Calculated properties

r²SCAN run on defect chalcopyrite Ga₂HgS₄ (space group No. 82) finished: elastic constant (C11) = 62.1 GPa, elastic constant (C12) = 29.6 GPa, elastic constant (C13) = 36.6 GPa, elastic constant (C33) = 62.7 GPa, elastic constant (C44) = 33.2 GPa, elastic constant (C66) = 31.2 GPa
r²SCAN run on FePd8 (space group I4/mmm) finished: elastic constant (C11) = 292 GPa, elastic constant (C12) = 106 GPa, elastic constant (C13) = 161 GPa, elastic constant (C33) = 233 GPa, elastic constant (C44) = 93.5 GPa, elastic constant (C66) = 38.5 GPa